Calculated properties

Formula; Case; Method; Remark; Result
a-Zr2Al2O7; O_i defect; HSE06; "this method missed its lab check; a learned potential made the glass"; "1σ site-to-site variation in the vertical trap level above EV, charge state change +1 to 0 0.49 eV; 1σ site-to-site variation in the vertical trap level above EV, charge state change -1 to -2 0.32 eV; 1σ site-to-site variation in the vertical trap level above EV, charge state change -2 to -1 0.23 eV"
a-GeO2; F_O defect; HSE06; "this method missed its lab check; a learned potential made the glass; only 3 of 6 sites gave a value"; 1σ site-to-site variation in the vertical trap level above EV, charge state change -1 to 0 0.77 eV
a-Al2HfO5; F_i defect; HSE06; "this method missed its lab check; a learned potential made the glass"; 1σ site-to-site variation in the vertical trap level above EV, charge state change 0 to -1 0.35 eV